Computed values

1. BaCl$_3$Cs (space group Cmcm): r2SCAN+rVV10 volume 36.6 Å³ per atom
2. HfTe (space group P4/nmm): r2SCAN meta-GGA volume 25.8 Å³ per atom